DFT results

Within r2SCAN, Pd3RhZr8 (space group P4/mmm) is found to have an a-axis resistivity at room temperature of 27 micro-ohm cm and an electrical resistivity along the c axis at room temperature of 58 micro-ohm cm. Within PBEsol, Mn2LaSi2 (space group I4/mmm) is found to have an a-axis resistivity at room temperature of 260 micro-ohm cm and an electrical resistivity along the c axis at room temperature of 300 micro-ohm cm.